DFT results

Ba3ZrNbSnO9 [Amm2] / SevenNet-l3i5 (machine-learned potential) / cell volume V 448.1 Å³ / number of atoms in the cell 30 / volume per atom 14.94 Å³
YTeH [P6$_{3}$/mmc] / PBEsol / cell volume V 113.2 Å³ / number of atoms in the cell 6
SrCoOS [P6$_{3}$mc] / r²SCAN / cell volume V (8 atoms) 147.9 Å³
Pt$_{5}$Ni$_{2}$ [I4/mmm] / MACE-MPA-0 (machine-learned potential) / cell volume V 202.4 Å³ / number of formula units Z 2 / volume per atom 14.46 Å³
zinc-blende SnGe / r²SCAN / cell volume V (8 atoms) 230.2 Å³
Fe$_{2}$TeO$_{6}$ [P321] / r2SCAN+rVV10 / cell volume V (27 atoms) 287.0 Å³ / volume per atom 10.63 Å³
Sn$_{4}$GeSi$_{3}$ [Pmm2] / PBE / cell volume V 226.7 Å³ / number of atoms in the cell 8
cubic perovskite RbFeF$_{3}$ / r²SCAN / cell volume V 72.00 Å³ / number of formula units Z 1 / volume per atom 14.40 Å³
SmNiGe$_{2}$ [Cmcm] / r²SCAN / cell volume V (16 atoms) 289.4 Å³ / volume per atom 18.09 Å³
B$_{2}$NP [P3m1] / AM05 / cell volume V (Z = 1) 34.68 Å³
SnSi$_{6}$C [P$\bar{4}$2m] / r²SCAN / cell volume V (8 atoms) 149.3 Å³ / volume per atom 18.67 Å³
perovskite KMgF$_{3}$ / RPBE / cell volume V (5 atoms) 71.91 Å³ / volume per atom 14.38 Å³
SrCuSb2 [P4/nmm] / r²SCAN / cell volume V (8 atoms) 211.8 Å³
Ag$_{2}$Cu$_{4}$Ta$_{2}$TeSe$_{7}$ [Cm] / r2SCAN+rVV10 / cell volume V 786.9 Å³ / number of formula units Z 2
CrB [P63/mmc] / MACE-MPA-0 (machine-learned potential) / cell volume V 36.06 Å³ / number of atoms in the cell 4
Hf$_{4}$ZrC$_{4}$O [R3m] / PBE / cell volume V (hexagonal axes) 377.0 Å³ / number of atoms in the cell 30
CaSrGaSi [Amm2] / PBEsol / cell volume V (8 atoms) 211.6 Å³
Cd$_{7}$Cu [Cmmm] / PBEsol / cell volume V (16 atoms) 316.9 Å³ / volume per atom 19.81 Å³
FeIr$_{2}$Al$_{4}$ [I4/mmm] / MACE-MPA-0 (machine-learned potential) / cell volume V (14 atoms) 204.2 Å³
H5NCl2 [Imm2] / r2SCAN+D3(BJ) / cell volume V 215.2 Å³ / number of atoms in the cell 16 / volume per atom 13.45 Å³
CuTlTe$_{2}$ [I$\bar{4}$2d] / PBEsol / cell volume V 486.9 Å³ / number of formula units Z 4
AlPGeS [P3m1] / HSE06+D3(BJ) / cell volume V 83.74 Å³ / number of atoms in the cell 4
Ta$_{2}$VCr$_{3}$ [R$\bar{3}$m] / r²SCAN / cell volume V (hexagonal axes) 251.1 Å³ / number of formula units Z 3 / volume per atom 13.95 Å³
NbTcP [Pnma] / r²SCAN / cell volume V (Z = 4) 173.4 Å³ / volume per atom 14.45 Å³
CaRhGeSi$_{2}$ [I4mm] / PBEsol / cell volume V 175.2 Å³ / number of atoms in the cell 10 / volume per atom 17.52 Å³
Na$_{2}$TiO$_{3}$ [C2/c] / r2SCAN+rVV10 / cell volume V (Z = 4) 314.4 Å³ / volume per atom 13.10 Å³
HgRhSi$_{2}$ [P4/nmm] / r²SCAN / cell volume V 131.5 Å³ / number of formula units Z 2
TaBe2 [P63/mmc] / r²SCAN / cell volume V 137.5 Å³ / number of formula units Z 4
InAuSb$_{2}$ [Cmmm] / PET-MAD-S 1.6 (machine-learned potential) / cell volume V 212.2 Å³ / number of atoms in the cell 8
AgCo$_{4}$Ni$_{3}$ [P3m1] / r²SCAN / cell volume V 92.12 Å³ / number of formula units Z 1
Mg5STe4 [I-4m2] / HSE06 / cell volume V 621.6 Å³ / number of formula units Z 2
Mg$_{2}$CdZnSe$_{4}$ [I$\bar{4}$2m] / r2SCANh / cell volume V 413.9 Å³ / number of formula units Z 2 / volume per atom 25.87 Å³